DFT results

At the r2SCAN+U, fully quasi-harmonic level, V$_{2}$MnO$_{7}$ in P6$_{3}$/m shows an α$_{V}$/3 (r2SCAN+U, full QHA, 300 K) of 4.4 ×10⁻⁶ K⁻¹.